First-principles data

We ran HSE06 on CsLiCu2Br4 in I222 and found that its unit cell volume is 548.8 Å³ and its number of atoms in the cell is 16.

When Ti3Mn4Sb in Im-3m is calculated with r2SCAN, the unit cell volume is 241.0 Å³ and the number of formula units Z is 2.

When SrSiF6 in R-3 is calculated with PBEsol, the unit cell volume (hexagonal axes, Z = 3) is 410.4 Å³.

When CoIrGe2 in Pmc21 is calculated with r2SCAN, the unit cell volume is 112.1 Å³, the number of formula units Z is 2 and the volume per atom is 14.01 Å³.

We ran PBE on PtCu2 in C2/m and found that its unit cell volume is 160.1 Å³, its number of atoms in the cell is 12 and its volume per atom is 13.34 Å³.

We ran PBEsol on Cs4OCl2 in I4/mmm and found that its unit cell volume is 554.6 Å³, its number of formula units Z is 2 and its volume per atom is 39.62 Å³.

When Cu2SeSO8 in Amm2 is calculated with PBE, the unit cell volume is 293.3 Å³, the number of formula units Z is 2 and the volume per atom is 12.22 Å³.

When TiWCu2 in P4mm is calculated with SevenNet-0 (machine-learned potential) (remark: doubtful: it relaxed to a cell whose proportions differ from the given one's by over 8%), the unit cell volume is 55.72 Å³ and the number of atoms in the cell is 4.

We ran LDA on AgAl3 in Cmmm and found that its unit cell volume is 126.6 Å³ and its number of formula units Z is 2.

We ran r2SCAN on W2Nb2C3 in C2/m and found that its unit cell volume (14 atoms) is 167.4 Å³ and its volume per atom is 11.96 Å³.

When Li3As in Fm-3m is calculated with WC, the unit cell volume (Z = 4) is 230.7 Å³.

When SnGe2SeTe2 in P3m1 is calculated with r²SCAN+rVV10, the unit cell volume (Z = 1) is 164.5 Å³.